Calculated properties

Within r2SCAN+rVV10, SrPt₂As₂ (P4/nmm) is found to have a total magnetic moment of 0.00 μB/formula unit.